DFT results

La₂Pt₃CuSi₄ (P-4m2, No. 115); DFT (r2SCAN); interband ε2 at 3 eV 10; interband ε2 at 5 eV 8.1
Pd6InSb (P4/mmm); DFT (r2SCAN); interband ε2 at 0.5 eV 41; interband ε2 at 0.75 eV 47; interband ε2 at 1 eV 62; interband ε2 at 1.25 eV 51; interband ε2 at 1.5 eV 41; interband ε2 at 2 eV 33
Sr₂Cu₃AuSn₄ (P-4m2, No. 115); DFT (r2SCAN); interband ε2 at 3 eV 11; interband ε2 at 5 eV 5.9
YAgGa (Imm2); DFT (r2SCAN); interband ε2 at 0.5 eV 32; interband ε2 at 0.75 eV 20; interband ε2 at 1 eV 31; interband ε2 at 1.25 eV 44; interband ε2 at 1.5 eV 26; interband ε2 at 2 eV 16
Ni₃Au₂Al₂ (R-3m, No. 166); DFT (r2SCAN); interband ε2 at 0.5 eV 60; interband ε2 at 0.75 eV 28; interband ε2 at 1 eV 29; interband ε2 at 1.25 eV 22; interband ε2 at 1.5 eV 19; interband ε2 at 2 eV 12
Y₂Pd₃Ge₅ (Ibam, No. 72); DFT (r2SCAN); interband ε2 at 0.5 eV 82; interband ε2 at 0.75 eV 55; interband ε2 at 1 eV 34; interband ε2 at 1.25 eV 28; interband ε2 at 1.5 eV 25; interband ε2 at 2 eV 19
NiPd₃Te₈ (C2/m, No. 12); r2SCAN+rVV10; interband ε2 at 0.5 eV 90; interband ε2 at 0.75 eV 63; interband ε2 at 1 eV 45; interband ε2 at 1.25 eV 40; interband ε2 at 1.5 eV 39; interband ε2 at 2 eV 20
SrRhCuAs₂ (I-4m2, No. 119); DFT (r2SCAN); interband ε2 at 3 eV 9.0; interband ε2 at 5 eV 6.9
Sc₈CTe₃S₃ (R-3m, No. 166); DFT (r2SCAN); interband ε2 at 3 eV 7.7; interband ε2 at 5 eV 6.7
AuInAl (P4/nmm); DFT (r2SCAN); interband ε2 at 0.5 eV 43; interband ε2 at 0.75 eV 28; interband ε2 at 1 eV 18; interband ε2 at 1.25 eV 12; interband ε2 at 1.5 eV 9.2; interband ε2 at 2 eV 10
InSn4Bi (C2/m); DFT (r2SCAN); interband ε2 at 0.5 eV 214; interband ε2 at 0.75 eV 131; interband ε2 at 1 eV 81; interband ε2 at 1.25 eV 55; interband ε2 at 1.5 eV 40; interband ε2 at 2 eV 23
Sc2MgPt4Zn (R-3m); DFT (r2SCAN); interband ε2 at 3 eV 6.5; interband ε2 at 5 eV 9.1
LaRhPdSn₂ (P2₁/m, No. 11); DFT (r2SCAN); interband ε2 at 3 eV 7.9; interband ε2 at 5 eV 7.8
CaAu₂Si₂ (P4/nmm, No. 129); DFT (r2SCAN); interband ε2 at 0.5 eV 48; interband ε2 at 0.75 eV 34; interband ε2 at 1 eV 20; interband ε2 at 1.25 eV 18; interband ε2 at 1.5 eV 14; interband ε2 at 2 eV 11
Ti₂TaAl₃ (Cmmm, No. 65); DFT (r2SCAN); interband ε2 at 0.5 eV 63; interband ε2 at 0.75 eV 32; interband ε2 at 1 eV 28; interband ε2 at 1.25 eV 24; interband ε2 at 1.5 eV 21; interband ε2 at 2 eV 16
Ca3Ir2Ge4 (C2/m); DFT (r2SCAN); interband ε2 at 3 eV 10; interband ε2 at 5 eV 7.1
Pd₂SnTe (P-6m2, No. 187); DFT (r2SCAN); interband ε2 at 0.5 eV 15; interband ε2 at 0.75 eV 28; interband ε2 at 1 eV 32; interband ε2 at 1.25 eV 37; interband ε2 at 1.5 eV 34; interband ε2 at 2 eV 19
BaMg2Pd3 (P6/mmm); DFT (r2SCAN); interband ε2 at 3 eV 7.6; interband ε2 at 5 eV 4.6
YRh2B2 (Fddd); DFT (r2SCAN); interband ε2 at 3 eV 13; interband ε2 at 5 eV 8.5
Mn2Hg5 (P4/mbm); DFT (r2SCAN); interband ε2 at 0.5 eV 113; interband ε2 at 0.75 eV 60; interband ε2 at 1 eV 50; interband ε2 at 1.25 eV 43; interband ε2 at 1.5 eV 34; interband ε2 at 2 eV 27
LaPd₂ZnAl (P4/nmm, No. 129); DFT (r2SCAN); interband ε2 at 3 eV 6.8; interband ε2 at 5 eV 5.1
WRhPt₆ (I4/mmm, No. 139); DFT (r2SCAN); interband ε2 at 0.5 eV 142; interband ε2 at 0.75 eV 105; interband ε2 at 1 eV 79; interband ε2 at 1.25 eV 60; interband ε2 at 1.5 eV 54; interband ε2 at 2 eV 33
Sc2PdIn8 (P4/mmm); DFT (r2SCAN); interband ε2 at 3 eV 16; interband ε2 at 5 eV 5.6
La3Rh2Zn4 (C2/m); DFT (r2SCAN); interband ε2 at 3 eV 13; interband ε2 at 5 eV 5.3